We ran DFT-r2SCAN on Cu7Zn3 (#12) and found that its absorption of a small sphere in water (400 to 700 nm) is 28 μm²/μm³ and its absorption of a small sphere in water (700 to 1350 nm) is 0.60 μm²/μm³.
We ran DFT-r2SCAN on LaRh3SiB (#63) and found that its absorption of a small sphere in water (400 to 700 nm) is 14 μm²/μm³ and its absorption of a small sphere in water (700 to 1350 nm) is 4.1 μm²/μm³.
When AuGeSe3 (C2/m) is calculated with r2SCAN+rVV10, the absorption of a small sphere in water (400 to 700 nm) is 13 μm²/μm³ and the absorption of a small sphere in water (700 to 1350 nm) is 2.4 μm²/μm³.
When Mg10Ag3Ga3 (#189) is calculated with DFT-r2SCAN, the absorption of a small sphere in water (400 to 700 nm) is 8.2 μm²/μm³ and the absorption of a small sphere in water (700 to 1350 nm) is 2.1 μm²/μm³.
We ran DFT-r2SCAN on Ca2Cu5Au12 (#166) and found that its absorption of a small sphere in water (400 to 700 nm) is 27 μm²/μm³ and its absorption of a small sphere in water (700 to 1350 nm) is 3.1 μm²/μm³.
When Sr3Pd2Bi3 (#63) is calculated with r2SCAN+rVV10, the absorption of a small sphere in water (400 to 700 nm) is 16 μm²/μm³ and the absorption of a small sphere in water (700 to 1350 nm) is 6.6 μm²/μm³.
We ran DFT-r2SCAN on SmPtSi (#109) and found that its absorption of a small sphere in water (400 to 700 nm) is 26 μm²/μm³ and its absorption of a small sphere in water (700 to 1350 nm) is 6.5 μm²/μm³.
We ran DFT-r2SCAN on Sr2MgRhZn6 (#166) and found that its absorption of a small sphere in water (400 to 700 nm) is 29 μm²/μm³ and its absorption of a small sphere in water (700 to 1350 nm) is 3.9 μm²/μm³.
We ran DFT-r2SCAN on CaLaRu2Ge2 (#99) and found that its absorption of a small sphere in water (400 to 700 nm) is 16 μm²/μm³ and its absorption of a small sphere in water (700 to 1350 nm) is 4.5 μm²/μm³.
When YZr2RhPt2Zn3 (#38) is calculated with DFT-r2SCAN, the absorption of a small sphere in water (400 to 700 nm) is 15 μm²/μm³ and the absorption of a small sphere in water (700 to 1350 nm) is 6.4 μm²/μm³.
When Ca4InSi (#15) is calculated with DFT-r2SCAN, the absorption of a small sphere in water (400 to 700 nm) is 31 μm²/μm³ and the absorption of a small sphere in water (700 to 1350 nm) is 5.3 μm²/μm³.
When Y6As2Te3Se (C2/m) is calculated with r2SCAN+rVV10, the absorption of a small sphere in water (400 to 700 nm) is 15 μm²/μm³ and the absorption of a small sphere in water (700 to 1350 nm) is 18 μm²/μm³.
We ran DFT-r2SCAN on TaNb6Sn (Pm-3) and found that its absorption of a small sphere in water (400 to 700 nm) is 12 μm²/μm³ and its absorption of a small sphere in water (700 to 1350 nm) is 3.2 μm²/μm³.
When NiPd4Cu5 (P4/mmm) is calculated with DFT-r2SCAN, the absorption of a small sphere in water (400 to 700 nm) is 19 μm²/μm³ and the absorption of a small sphere in water (700 to 1350 nm) is 4.6 μm²/μm³.
We ran DFT-r2SCAN on Sc2Pt5Au (#55) and found that its absorption of a small sphere in water (400 to 700 nm) is 6.9 μm²/μm³ and its absorption of a small sphere in water (700 to 1350 nm) is 2.7 μm²/μm³.
When V3Mo7 (#12) is calculated with DFT-r2SCAN, the absorption of a small sphere in water (400 to 700 nm) is 9.8 μm²/μm³ and the absorption of a small sphere in water (700 to 1350 nm) is 3.7 μm²/μm³.
When Hf6MnZn5 (Immm) is calculated with DFT-r2SCAN, the absorption of a small sphere in water (400 to 700 nm) is 12 μm²/μm³ and the absorption of a small sphere in water (700 to 1350 nm) is 3.4 μm²/μm³.
We ran DFT-r2SCAN on Sc6SiSe5 (C2/m) and found that its absorption of a small sphere in water (400 to 700 nm) is 17 μm²/μm³ and its absorption of a small sphere in water (700 to 1350 nm) is 19 μm²/μm³.
When Y3Mg3Pd2Al (#189) is calculated with DFT-r2SCAN, the absorption of a small sphere in water (400 to 700 nm) is 21 μm²/μm³ and the absorption of a small sphere in water (700 to 1350 nm) is 5.4 μm²/μm³.
When Ca2LaGe4 (#71) is calculated with DFT-r2SCAN, the absorption of a small sphere in water (400 to 700 nm) is 12 μm²/μm³ and the absorption of a small sphere in water (700 to 1350 nm) is 9.5 μm²/μm³.
We ran r2SCAN+rVV10 on BaTa3Se6 (#193) and found that its absorption of a small sphere in water (400 to 700 nm) is 7.9 μm²/μm³ and its absorption of a small sphere in water (700 to 1350 nm) is 0.47 μm²/μm³.
We ran DFT-r2SCAN on Sr2Au3Ga4Ge (P-4m2) and found that its absorption of a small sphere in water (400 to 700 nm) is 21 μm²/μm³ and its absorption of a small sphere in water (700 to 1350 nm) is 4.2 μm²/μm³.
When AuZn13 (#12) is calculated with DFT-r2SCAN, the absorption of a small sphere in water (400 to 700 nm) is 5.7 μm²/μm³ and the absorption of a small sphere in water (700 to 1350 nm) is 2.1 μm²/μm³.
When Ba6PdAg5 (#65) is calculated with DFT-r2SCAN, the absorption of a small sphere in water (400 to 700 nm) is 18 μm²/μm³ and the absorption of a small sphere in water (700 to 1350 nm) is 16 μm²/μm³.
When YMg2Cu2 (#11) is calculated with DFT-r2SCAN, the absorption of a small sphere in water (400 to 700 nm) is 23 μm²/μm³ and the absorption of a small sphere in water (700 to 1350 nm) is 5.5 μm²/μm³.
We ran DFT-r2SCAN on La2Pt4AuAl3 (#115) and found that its absorption of a small sphere in water (400 to 700 nm) is 20 μm²/μm³ and its absorption of a small sphere in water (700 to 1350 nm) is 5.7 μm²/μm³.
When YScCu2As4 (#99) is calculated with DFT-r2SCAN, the absorption of a small sphere in water (400 to 700 nm) is 15 μm²/μm³ and the absorption of a small sphere in water (700 to 1350 nm) is 5.5 μm²/μm³.
We ran DFT-r2SCAN on SrPt3Al5 (Cmcm) and found that its absorption of a small sphere in water (400 to 700 nm) is 27 μm²/μm³ and its absorption of a small sphere in water (700 to 1350 nm) is 4.2 μm²/μm³.
When SrY3Se4 (#65) is calculated with r2SCAN+rVV10, the absorption of a small sphere in water (400 to 700 nm) is 38 μm²/μm³ and the absorption of a small sphere in water (700 to 1350 nm) is 14 μm²/μm³.
When Ba2Mg4In3Sn (#115) is calculated with DFT-r2SCAN, the absorption of a small sphere in water (400 to 700 nm) is 17 μm²/μm³ and the absorption of a small sphere in water (700 to 1350 nm) is 8.4 μm²/μm³.
When SrGa2Al6 (P4/mmm) is calculated with DFT-r2SCAN, the absorption of a small sphere in water (400 to 700 nm) is 6.8 μm²/μm³ and the absorption of a small sphere in water (700 to 1350 nm) is 2.5 μm²/μm³.
We ran DFT-r2SCAN on CoAl4 (#65) and found that its absorption of a small sphere in water (400 to 700 nm) is 11 μm²/μm³ and its absorption of a small sphere in water (700 to 1350 nm) is 3.8 μm²/μm³.